First-principles data

According to r2SCAN, tetragonal MoPd2Ag (P4/mmm, no. 123) has a mean Bader basin volume (Mo) of 13.8 Å³, a mean Bader basin volume (Pd) of 16.1 Å³ and a mean Bader basin volume (Ag) of 16.0 Å³.

According to r2SCAN+U+rVV10, rhombohedral Mn3PdO8 (R-3m, no. 166) has a net magnetic moment of 0.75 μB/atom.

At the r2SCAN + spin-orbit coupling level, electrons in cubic MgS2 (Pa-3, no. 205) shows a highest power factor over relaxation time (300 K) of 34 ×10¹⁰ W/(m K² s), a highest power factor over relaxation time (600 K) of 60 ×10¹⁰ W/(m K² s) and a highest power factor over relaxation time (900 K) of 73 ×10¹⁰ W/(m K² s).

At the r2SCAN level, monoclinic Co5Ge3 (C2/c, no. 15) shows a states at the Fermi level per eV per atom of its element (Co 3d) of 0.49, a states at the Fermi level per eV per atom of its element (Ge 4s) of 0.017 and a states at the Fermi level per eV per atom of its element (Ge 4p) of 0.081.